DFT results

With PBE, we obtain for In2NP [R3m, #160] a cell volume (hexagonal axes) of 252.0 Å³, a number of atoms in the cell of 12 and a volume per atom of 21.00 Å³.

Calculations on Ga5InP5As [P1] with r2SCAN yield a conventional cell volume (Z = 1) of 260.3 Å³ and a volume per atom of 21.69 Å³.